compound  symmetry  functional  remark  result
C12H8Hg2I4N6  P-1  r2SCAN+rVV10  -  dE_g/dP -70.0 meV/GPa; theoretical change in band gap per unit volumetric strain 0.79 eV; theoretical dE_g^dir/d ln V 0.86 eV; hydrostatic bulk modulus 11.2 GPa
C10H14O5  P-1  r2SCAN+rVV10  -  dE_g/dP -53.5 meV/GPa; theoretical change in band gap per unit volumetric strain 0.66 eV; theoretical dE_g^dir/d ln V 0.66 eV; hydrostatic bulk modulus 12.3 GPa
Ca6N3Br2Cl  P-3m1  r²SCAN  -  dE_g/dP -29.2 meV/GPa; theoretical change in band gap per unit volumetric strain 1.81 eV; theoretical dE_g^dir/d ln V 1.81 eV; hydrostatic bulk modulus 62.0 GPa
Sr6Ir(CN2)2N3  P2_12_12  r²SCAN  -  dE_g/dP -5.9 meV/GPa; theoretical change in band gap per unit volumetric strain 0.37 eV; theoretical dE_g^dir/d ln V 0.26 eV; logarithmic derivative of the magnetic moment with respect to volume 0.21; hydrostatic bulk modulus 63.4 GPa
NiSnTaO6  P4_2nm  r2SCAN+U  -  dE_g/dP 7.1 meV/GPa; theoretical change in band gap per unit volumetric strain -1.37 eV; theoretical dE_g^dir/d ln V -0.93 eV; logarithmic derivative of the magnetic moment with respect to volume 2.32; hydrostatic bulk modulus 192 GPa
Bi4O4Se3  Amm2  r²SCAN  -  dE_g/dP 34.5 meV/GPa; theoretical change in band gap per unit volumetric strain -2.60 eV; theoretical dE_g^dir/d ln V -2.90 eV; hydrostatic bulk modulus 75.4 GPa
Fr2PdBr5  P4/mmm  r2SCAN+rVV10  -  dE_g/dP -50.0 meV/GPa; theoretical change in band gap per unit volumetric strain 0.67 eV; theoretical dE_g^dir/d ln V 0.19 eV; hydrostatic bulk modulus 13.4 GPa
LaBO3  Cmcm  r²SCAN  -  dE_g/dP 40.0 meV/GPa; theoretical change in band gap per unit volumetric strain -5.84 eV; theoretical dE_g^dir/d ln V -5.75 eV; hydrostatic bulk modulus 146 GPa
AgPb4O4Cl  P4/n  r2SCAN+rVV10  -  dE_g/dP -129 meV/GPa; theoretical change in band gap per unit volumetric strain 3.05 eV; theoretical dE_g^dir/d ln V -0.08 eV; hydrostatic bulk modulus 23.5 GPa
RbMnZrF7  Cmcm  r2SCAN+U  -  dE_g/dP -62.8 meV/GPa; theoretical change in band gap per unit volumetric strain 4.11 eV; theoretical dE_g^dir/d ln V 4.32 eV; logarithmic derivative of the magnetic moment with respect to volume 0.01; hydrostatic bulk modulus 65.4 GPa
ordered Al2CSe0.5S0.5  I-4  r²SCAN  -  dE_g/dP -9.6 meV/GPa; theoretical change in band gap per unit volumetric strain 1.11 eV; theoretical dE_g^dir/d ln V 1.11 eV; hydrostatic bulk modulus 115 GPa
Ca4NiCo3Si8O24  P1  r2SCAN+U  -  dE_g/dP -10.0 meV/GPa; theoretical change in band gap per unit volumetric strain 1.16 eV; logarithmic derivative of the magnetic moment with respect to volume 0.01; hydrostatic bulk modulus 115 GPa
HfPtSn  F-43m  r²SCAN  -  dE_g/dP 9.3 meV/GPa; theoretical change in band gap per unit volumetric strain -1.43 eV; theoretical dE_g^dir/d ln V -1.14 eV; hydrostatic bulk modulus 153 GPa
Zn2Ti3O8  R-3m  r²SCAN  -  dE_g/dP 16.6 meV/GPa; theoretical change in band gap per unit volumetric strain -2.47 eV; hydrostatic bulk modulus 149 GPa
CuZn3W4O16  P2  r²SCAN  -  dE_g/dP -21.3 meV/GPa; theoretical change in band gap per unit volumetric strain 3.12 eV; hydrostatic bulk modulus 146 GPa
Mg(BC4N4)2·2H2O  I-42d  r2SCAN+rVV10  -  dE_g/dP -114 meV/GPa; theoretical change in band gap per unit volumetric strain 2.62 eV; theoretical dE_g^dir/d ln V 2.63 eV; hydrostatic bulk modulus 22.9 GPa
(C10H6)(C8H4N2)  P-1  r2SCAN+rVV10  -  dE_g/dP 13.4 meV/GPa; theoretical change in band gap per unit volumetric strain -0.14 eV; theoretical dE_g^dir/d ln V -0.01 eV; hydrostatic bulk modulus 10.2 GPa
monoclinic MnSb2S4  -  r2SCAN+rVV10  -  dE_g/dP -92.7 meV/GPa; theoretical change in band gap per unit volumetric strain 2.25 eV; theoretical dE_g^dir/d ln V 0.67 eV; logarithmic derivative of the magnetic moment with respect to volume 0.05; hydrostatic bulk modulus 24.3 GPa
Tm2OS2  P21/c  r²SCAN  4f levels left out  dE_g/dP -17.0 meV/GPa; theoretical change in band gap per unit volumetric strain 1.75 eV; theoretical dE_g^dir/d ln V 2.28 eV; hydrostatic bulk modulus 103 GPa
Ni(SO4)2  C2/m  r2SCAN+U+rVV10  -  dE_g/dP 127 meV/GPa; theoretical change in band gap per unit volumetric strain -1.91 eV; theoretical dE_g^dir/d ln V -2.53 eV; logarithmic derivative of the magnetic moment with respect to volume 3.66; hydrostatic bulk modulus 15.0 GPa
Na7In3Se8  P-1  r2SCAN+rVV10  -  dE_g/dP -17.3 meV/GPa; theoretical change in band gap per unit volumetric strain 0.42 eV; theoretical dE_g^dir/d ln V 0.42 eV; hydrostatic bulk modulus 24.6 GPa
Ca3BiN  P63/mmc  r2SCAN+rVV10  -  dE_g/dP 45.6 meV/GPa; theoretical change in band gap per unit volumetric strain -1.89 eV; theoretical dE_g^dir/d ln V -1.89 eV; hydrostatic bulk modulus 41.5 GPa